Q: What does Boltzmann transport at a constant relaxation time (r2SCAN's bands fitted to HSE06's, with spin-orbit coupling) give for K2Sb4S7 (No. 15)?
A: The inertial (conductivity) effective mass at 10²¹ holes/cm³ and 600 K is 3.76 mₑ, the p-type Seebeck coefficient S (CRTA, p = 10²¹ cm⁻³, T = 600 K) is 129 μV K⁻¹, the best-to-worst-axis S²σ ratio at 600 K, at the electron concentration that maximises the best-axis S²σ is 111.0, the p-type PF_best/PF_worst at 600 K and the optimal doping for the best axis is 3.5, the N_v*K* (n-type, n = 10²¹ cm⁻³, T = 600 K) is 0.5 and the Fermi surface complexity factor at a hole concentration of 10²¹ cm⁻³ and 600 K is 0.5.